Calculated properties

1. PtNb₆Sb in Pm-3, no. 200: r²SCAN ħω_p (intraband, unscreened) 2.82 eV, lowest volume plasmon energy Ep 20.37 eV, plasmonic quality factor −ε1/ε2 at 633 nm 0.21, solar absorptivity of the opaque material 35 %, T_lum (film thickness 10 nm) 14 %, ⟨ε2^inter⟩ (800–2500 nm) 57
2. MnIr₅Ta₂ in Amm2, no. 38: PBEsol+DMFT highest long-lived on-site d-electron moment in the paramagnetic (PM) phase 2.795 μB, highest instantaneous on-site magnetic moment of the d electrons 3.152 μB
3. (110)-oriented SnHgRb₂Te₄ surface in I-42m, no. 121: r2SCAN+rVV10 E_surf 0.30 J m⁻²
4. Y6Ag2N in P21/c: r²SCAN plasma frequency 1.76 eV, rms electron group velocity at EF 2.02 ×10⁵ m/s, interconnect figure of merit ρλ 34.2 ×10⁻¹⁶ Ω m², ħω_p,min 1.42 eV, largest principal plasma frequency 1.95 eV, electrical resistivity times electron mean free path (ρ·λ) for transport along the best axis 26.7 ×10⁻¹⁶ Ω m²
5. Ga₆CrTi₁₁ in P-62m, no. 189, double counting: fixed, bands: pbesol, kelvin: 600: PBEsol+DMFT at 600 K with a fixed double counting percentage of magnetic-ion-derived states at the poorer edge of the DMFT gap Eg, reported as 0 if Eg is zero or set by a wide band 0.00 %
6. Nb₂NiO₆ in P4₂/mnm, no. 136: HSE calculated smallest direct gap 3.64 eV [experiment: Nb2NiO6 (columbite-type orthorhombic, Pbcn): band gap 2.2 eV]
7. C2/m MgV2O6(10-1) on C2/c Y2SiO5(20-1): r2SCAN+rVV10 work of separation 1.09 J m⁻², minimum distance across the interface d_min 1.85 angstrom, interfacial dipole energy 0.795 eV
8. TaFeBa₂O₆ in P4/mmm, no. 123, ε_biax = +1.6% in the (001) plane: r²SCAN (remark: not the ground state) strain component in the direction normal to (001) -1.492 %
9. Sn₂Zn₂Ca₂Ba in R-3m, no. 166: r²SCAN interband threshold energy Eib 0.42 eV, solar absorptivity of the opaque material 49 %, T_lum (film thickness 10 nm) 17 %, bandwidth of hyperbolic dispersion 0.00 eV, ⟨ε2^inter⟩ (800–2500 nm) 12
10. Ca2Ag6Zn in P-3m1: HSE12s (remark: doubtful) DOS near EF (about ±0.2 eV) 0.202 states/eV per atom
11. Cu7Si in Fm-3m: r²SCAN dNN(Cu–Cu) 2.53 angstrom, shortest Cu–Si distance 2.53 angstrom
12. AuAg₂F in R3m, no. 160: r²SCAN formation energy per atom -0.53 eV atom⁻¹
13. Ga₃AgAs₂Se₂ in P-4m2, no. 115: r²SCAN bulk modulus B0 64 GPa
14. (110)-oriented SnBeCu₂S₄ surface in I-42m, no. 121: r²SCAN (remark: may be polar) E_surf 0.55 J m⁻²
15. Li3In7 in P63mc: r2SCAN, from the optical spectrum Drude plasma energy ħω_p 5.09 eV
16. K₂RuN₃O₅Cl₃ in P2₁/m, no. 11: r²SCAN Pugh's ductility index (B/G) 2.43, speed of longitudinal sound waves 3.13 km s⁻¹, transverse acoustic velocity 1.61 km s⁻¹, mean sound velocity vm 1.81 km s⁻¹, ΘD 202 K, amorphous limit of the lattice thermal conductivity 0.50 W/(m K)